DFT results

crystal  space group  theory  remark  result
Al2Ga2B3N7  Imm2  SevenNet-0 (machine-learned potential)  -  unit cell volume 243.4 Å³; number of atoms in the cell 28
AlOBr  Pca21  r2SCAN+D4  -  unit cell volume (12 atoms) 241.3 Å³
CsScSe2O8  P-3m1  DFT-HSE06  -  unit cell volume (12 atoms) 232.5 Å³
TaReB  Pmma  DFT-r2SCAN  -  unit cell volume 224.3 Å³; number of atoms in the cell 18
GaAl3P2Sb2  Pm  DFT-PBEsol  -  unit cell volume 194.5 Å³; number of formula units Z 1; volume per atom 24.31 Å³
Ca4RuIrRh2N4  Fmmm  HSE03+SOC  -  unit cell volume (48 atoms) 766.0 Å³; volume per atom 15.96 Å³
cubic potassium hexafluorosilicate  -  DFT-r2SCAN  -  unit cell volume (36 atoms) 519.1 Å³; volume per atom 14.42 Å³
NbS2 (niobium disulfide)  P-6m2  r2SCAN+rVV10  -  unit cell volume 235.8 Å³; number of atoms in the cell 12
Bi2Pb3S6  R-3m  rVV10  -  unit cell volume (hexagonal axes, 33 atoms) 893.9 Å³
TaSr2ScO6  Pmm2  MACE-MPA-0 (machine-learned potential)  -  unit cell volume (Z = 1) 137.6 Å³
NaAs2F7  Imm2  r2SCAN+rVV10  -  unit cell volume 269.8 Å³; number of formula units Z 2; volume per atom 13.49 Å³
Ni5PtAl2  I4/mmm  DFT-PBEsol  -  unit cell volume 185.9 Å³; number of formula units Z 2; volume per atom 11.62 Å³
Al2Ga2InP5  R3m  DFT-PBEsol  -  unit cell volume (hexagonal axes) 637.7 Å³; number of formula units Z 3
AlInTe3  R32  PET-OMAD-S (machine-learned potential)  -  unit cell volume (hexagonal axes, 30 atoms) 874.7 Å³
Hg3K2FrSb2  R-3m  PET-MAD-S 1.6 (machine-learned potential)  -  unit cell volume (hexagonal axes, Z = 3) 843.3 Å³
LaAlO3 (lanthanum aluminate)  P-1  DFT-r2SCAN  -  unit cell volume 456.6 Å³; number of formula units Z 6
SbB2N3  P3m1  rev-vdW-DF2  -  unit cell volume 133.4 Å³; number of formula units Z 2
sigma-phase RhNb2  -  DFT-r2SCAN  -  unit cell volume 497.1 Å³; number of formula units Z 10
Heusler Pd2MnSb  -  DFT-PBEsol  -  unit cell volume 258.0 Å³; number of formula units Z 4
Rb2SeCl4IBr  I4mm  MACE-MPA-0 (machine-learned potential)  -  unit cell volume 628.8 Å³; number of atoms in the cell 18
Y3Ir  Pnma  DFT-r2SCAN  -  unit cell volume (Z = 4) 434.6 Å³
Ag2Au4Ca  I4/mmm  DFT-r2SCAN  -  unit cell volume 274.6 Å³; number of formula units Z 2
PbMgCa2Ge2  I-4  DFT-PBE  -  unit cell volume 694.7 Å³; number of atoms in the cell 24
Mg2SeTe  R3m  PET-OMat-S (machine-learned potential)  -  unit cell volume (hexagonal axes) 367.2 Å³; number of formula units Z 3
hcp copper  -  DFT (LDA)  -  unit cell volume (2 atoms) 21.70 Å³; volume per atom 10.85 Å³
AgCs4I3  Pm-3m  r2SCAN+rVV10  -  unit cell volume 445.9 Å³; number of atoms in the cell 8
TiGaO3  R3c  DFT-PBEsol  -  unit cell volume (hexagonal axes) 306.3 Å³; number of formula units Z 6
In2Te  R-3m  SOGGA  -  unit cell volume (hexagonal axes) 516.2 Å³; number of formula units Z 6; volume per atom 28.68 Å³
W5Sc  C2/m  MACE-MPA-0 (machine-learned potential)  -  unit cell volume (12 atoms) 199.9 Å³; volume per atom 16.65 Å³
Pt2Ta  Immm  MACE-MPA-0 (machine-learned potential)  doubtful: it relaxed to a cell whose proportions differ from the given one's by over 8%  unit cell volume (Z = 2) 97.50 Å³
InScTe2  P-3m1  r2SCAN+rVV10  -  unit cell volume (Z = 1) 122.9 Å³; volume per atom 30.72 Å³
CoZnS2  R3m  r2SCAN+rVV10  -  unit cell volume (hexagonal axes) 223.3 Å³; number of atoms in the cell 12